First-principles data

Lu2Cu2In (P4/mbm) was studied in r²SCAN, where its conventional cell volume equals 196.6 Å³, its number of formula units Z equals 2 and its volume per atom equals 19.66 Å³.